Calculated properties

AlTeZr (P4/nmm) by r2SCAN+rVV10 => conventional cell volume (6 atoms) 133.4 Å³